First-principles data

1. PrPd5Al2 (I4/mmm): r2SCAN phonon-limited resistivity at 300 K along the best direction 10.30 μΩ cm, ratio of the highest to the lowest resistivity by direction 1.65, phonon-limited resistivity at 77 K by Ziman's formula in r2SCAN 2.01 μΩ cm, rise of the phonon-limited resistivity with temperature at 300 K in r2SCAN 0.362 % per K, Drude lifetime of the electrons at 300 K in r2SCAN 25.9 fs, plasma energy in r2SCAN 3.99 eV